Simulation summary

* zirconium germanide Zr2Ge (I4/mcm, #140), spin-orbit: if heavy: phonons alone in r2SCAN, at 300 K intrinsic (phonon-limited) resistivity ρ_e-ph at room temperature (r²SCAN plus SOC correction, if any) 21.37 uOhm cm, electron MFP at room temperature (r²SCAN, incl. SOC correction if any) 8.9 nm